| compound | symmetry | functional | remark | result |
|---|---|---|---|---|
| ZnAg2Tc | Fm-3m | DFT-r2SCAN | - | total magnetic moment 2.66 μB/formula unit |
| Fe4TiLaSi4 | C2/m | DFT-PBE | - | magnetic moment 0.49 μB per formula unit |
| Ni2Zr3Sc3 | Cm | DFT-r2SCAN | - | magnetic moment 0.00 μB/formula unit |
| TaGdO4 | P2/c | r2SCANh | other calculations of this phase find no net moment | total spin moment per formula unit 7.00 μB |
| gypsum (CaSO4·2H2O) | - | r2SCAN+rVV10 | - | total magnetic moment 0.00 μB/formula unit |
| MnTl2GeTe4 | I-42m | r2SCAN+rVV10 | - | net moment 0.00 μB/formula unit |
| In2Rh2Th | Cmc2_1 | DFT-r2SCAN | - | magnetic moment per formula unit 0.00 μB |
| ThPbCl8 | Cm | r2SCAN+rVV10 | - | net magnetic moment 0.00 μB/formula unit |